Calculated properties

## amorphous Hf57W30La8Ta5 oxide
r²SCAN+rVV10 results
remark: a learned potential made the glass
density: 7.600 g/cm³
Young's modulus: 87.913 GPa
mean coordination of the cations: 5.994
mean bond length: 2.072 Å
formation energy: -3.155 eV/atom

## Hf3Si2 [P4/mbm]
MS2 results
formation energy: -0.74 eV per atom